Computed values

trigonal VSeTe (space group P3m1) | PBEsol+DMFT | electronic heat capacity coefficient γ: 19.356 mJ/(mol K²)
rhombohedral Cu2Cr3GeS8 (space group R-3m) | r²SCAN | energy above hull: 0.0 meV/atom | cohesive energy: 4.04 eV/atom | states at Fermi level: 0.35 per eV per atom | unenhanced Sommerfeld coefficient: 11.6 mJ/(mol K²) | density: 4.21 g/cm³
cubic Cr6RuSi (space group Pm-3) | r²SCAN | energy above hull: 209 meV/atom | cohesive energy: 3.95 eV/atom | states at Fermi level: 0.20 per eV per atom | unenhanced Sommerfeld coefficient: 3.68 mJ/(mol K²) | density: 7.29 g/cm³
orthorhombic VAlB (space group Cmcm) | PBEsol+DMFT | electronic heat capacity coefficient γ: 5.292 mJ/(mol K²)
LaYGa2 (space group P4/mmm) | r²SCAN | energy above hull: 80 meV/atom | cohesive energy: 4.08 eV/atom | states at Fermi level: 0.48 per eV per atom | unenhanced Sommerfeld coefficient: 4.48 mJ/(mol K²) | density: 6.18 g/cm³
hexagonal V3Ir3Ge2Si (space group P-62m), lattice fixed to that of Nb3Ir3Ge2Si | PBEsol+DMFT | electronic heat capacity coefficient γ: 161.91 mJ/(mol K²)
cubic Ta6Ni16Si7 (space group Fm-3m) | r²SCAN | energy above hull: 0.0 meV/atom | cohesive energy: 5.97 eV/atom | states at Fermi level: 0.59 per eV per atom | unenhanced Sommerfeld coefficient: 40.3 mJ/(mol K²) | density: 10.67 g/cm³ | formation energy with spin-orbit coupling: -0.627 eV/atom
orthorhombic NiPd3Ga2 (space group Ibam) | r²SCAN | energy above hull: 90 meV/atom | cohesive energy: 4.25 eV/atom | states at Fermi level: 0.44 per eV per atom | unenhanced Sommerfeld coefficient: 6.18 mJ/(mol K²) | density: 9.99 g/cm³